Calculated properties

| crystal | symmetry | method | unit-cell volume (160 atoms) [Å³] | volume per atom [Å³] |
|---|---|---|---|---|
| Mn3Al2Si3O12 | Ia-3d | PBE0 | 1566 | 9.790 |